{"compound": "Ba4Zr3TiO12", "space_group": "P4/mmm", "system": "(101) surface, ending in half a plane of BaO over ZrO2 and BaO, from the bulk band edges", "method": "DFT-r2SCAN", "surface ionization potential (IP) [eV]": 4.55}
{"compound": "Ba4Sn3O10 (0 0 1) surface", "space_group": "I4/mmm", "system": "terminated by O over Ba, from the bulk band edges", "method": "DFT-r2SCAN", "surface ionization potential (IP) [eV]": 4.06}
{"compound": "Ba3CaRuO6", "space_group": "R-3c", "system": "(01-12) surface, ending in half a plane of BaCa over O, from the bulk band edges", "method": "DFT-r2SCAN", "surface ionization potential (IP) [eV]": 2.34}
{"compound": "BaWO4", "space_group": "P21/c", "system": "(100) surface, ending in O over 2 O, from the bulk band edges", "method": "DFT-HSE06", "surface ionization potential (IP) [eV]": 7.35}
{"compound": "ordered Cd0.75Zn0.25S0.75Te0.25 (0 1 0) surface", "space_group": "Cm", "system": "6.2 Å film", "method": "EV93", "surface ionization potential (IP) [eV]": 5.49}
{"compound": "ZnVP2O7", "space_group": "P21/c", "system": "(010) surface, ending in Zn over V, from the bulk band edges", "method": "r2SCAN+U", "surface ionization potential (IP) [eV]": 4.30}
{"compound": "C16H14N2O4Pb (0 1 0) surface", "space_group": "C2/c", "system": "terminated by 2 H over 2 H and C2N2, from the bulk band edges", "method": "r2SCAN+rVV10", "surface ionization potential (IP) [eV]": 5.24}
{"compound": "Sr5Ge2N6 (1 1 0) surface", "space_group": "C2/c", "system": "terminated by N over Sr, GeN, Sr, N and Sr, from the bulk band edges", "method": "DFT-HSE06", "surface ionization potential (IP) [eV]": 3.13}
{"compound": "CsTiF4 (0 0 1) surface", "space_group": "P4/nmm", "system": "terminated by half a plane of Cs over Cs, from the bulk band edges", "method": "r2SCAN+U", "surface ionization potential (IP) [eV]": 2.74}
{"compound": "C13H13AgN4O3S (-1 1 1) surface", "space_group": "P-1", "system": "terminated by H (out of C2H) over O (out of OH), half a plane of C2H2, H (out of OH), 2 C (out of C2H) and H, from the bulk band edges", "method": "r2SCAN+rVV10", "surface ionization potential (IP) [eV]": 5.32}
{"compound": "ordered HfS1.5Se0.5", "space_group": "P2_1/m", "system": "isolated sheet, 3 layers", "method": "MGGAC", "remark": "doubtful", "surface ionization potential (IP) [eV]": 6.77}
{"compound": "AgZn2GaSe4", "space_group": "I-42m", "system": "(102) surface", "method": "r2SCAN+rVV10", "surface ionization potential (IP) [eV]": 5.83}
{"compound": "Ca2AlSbO6 (0 0 1) surface", "space_group": "P2_1/c", "system": "terminated by Ca2O2 over 2 O, from the bulk band edges", "method": "DFT-r2SCAN", "surface ionization potential (IP) [eV]": 4.82}
{"compound": "AlCrF6 (0001) surface", "space_group": "R-3", "system": "terminated by half a plane of Cr over 3 F, from the bulk band edges", "method": "DFT-HSE06", "surface ionization potential (IP) [eV]": 10.65}
{"compound": "Nb3Se5Cl7", "space_group": "P21/m", "system": "(100) surface, ending in 2 Cl over Se, Nb and Se2Cl, from the bulk band edges", "method": "r2SCAN+rVV10", "surface ionization potential (IP) [eV]": 6.04}
{"compound": "Ba2MgF6", "space_group": "I4/mmm", "system": "(100) surface, 6.0 Å film", "method": "DFT-r2SCAN", "surface ionization potential (IP) [eV]": 7.94}
{"compound": "Lu2ZrO5", "system": "(001)-oriented slab, about 11 Å thick (on the ordered crystal's own axes), with La for the outermost Lu", "method": "MS1", "ionization potential (IP) [eV]": 3.09}
{"compound": "ordered Ba0.5Sr0.5TiO3 (1 0 0) surface", "space_group": "I4mm", "system": "terminated by half a plane of O over BaSrTi2O2, from the bulk band edges", "method": "DFT-r2SCAN", "surface ionization potential (IP) [eV]": 6.22}
{"compound": "NaCuZr2F11 (0 1 1) surface", "space_group": "P-1", "system": "terminated by half a plane of F over 2 F, from the bulk band edges", "method": "DFT-HSE06", "surface ionization potential (IP) [eV]": 9.88}
{"compound": "Rb2WS4 (1 0 0) surface", "space_group": "Pnma", "system": "terminated by RbS2 over S, half a plane of W and Rb, from the bulk band edges", "method": "r2SCAN+rVV10", "surface ionization potential (IP) [eV]": 5.88}
{"compound": "WSeS (0001) surface", "space_group": "P-6m2", "system": "terminated by Se over W, from the bulk band edges", "method": "r2SCAN+rVV10", "surface ionization potential (IP) [eV]": 5.14}
{"compound": "CuPt-ordered Ga2AsP", "space_group": "R3m", "system": "(11-20) surface", "method": "r2SCAN+rVV10", "surface ionization potential (IP) [eV]": 5.32}
{"compound": "Sr4AlRuO8", "space_group": "Cmmm", "system": "(010) surface, ending in 2 O over 2 Sr, from the bulk band edges", "method": "DFT-HSE06", "surface ionization potential (IP) [eV]": 4.44}
{"compound": "Sr2SnS4", "space_group": "Ama2", "system": "(110) surface, ending in S over 3 S, from the bulk band edges", "method": "DFT-HSE06", "surface ionization potential (IP) [eV]": 7.13}
{"compound": "LiSrBi (0 0 1) surface", "space_group": "Pnma", "system": "terminated by Sr over Bi, from the bulk band edges", "method": "DFT-HSE06", "surface ionization potential (IP) [eV]": 2.29}
{"compound": "alpha-Na2UO4 (1 0 0) surface", "system": "14.2 Å film", "method": "HISS+SOC", "surface ionization potential (IP) [eV]": 7.21}
{"compound": "pyrite-type MgTe2 (1 1 0) surface", "space_group": "Pa-3", "system": "terminated by MgTe2 (out of Mg2Te2) over Te, from the bulk band edges", "method": "DFT-HSE06", "surface ionization potential (IP) [eV]": 5.52}
{"compound": "Si2Te2I", "space_group": "P-1", "system": "isolated sheet, 4 layers", "method": "SCAN", "surface ionization potential (IP) [eV]": 5.06}
{"compound": "Bi3PS3 (0 0 1) surface", "space_group": "P2_1/m", "system": "terminated by Bi over 2 S, from the bulk band edges", "method": "DFT-HSE06", "surface ionization potential (IP) [eV]": 5.16}
{"compound": "AgCuIn2S4 (1 0 0) surface", "space_group": "I-42m", "system": "11.3 Å film", "method": "DFT-PBEsol", "surface ionization potential (IP) [eV]": 5.87}
{"compound": "ZnS (1 0 0) surface", "space_group": "Pnma", "method": "r2SCAN+D4", "surface ionization potential (IP) [eV]": 6.62, "measured": "ZnS (phase not stated): surface ionisation energy 7.5 eV"}
{"compound": "HfSn2Se6", "system": "isolated sheet, on the lattice of HfSn2S6", "method": "r2SCAN+rVV10", "ionization potential (IP) [eV]": 5.85}